crystal  space group  theory  volume of the conventional unit cell [Å³]  number of formula units Z
Nb4WC2N3  P-6m2  HSEsol  105.4  1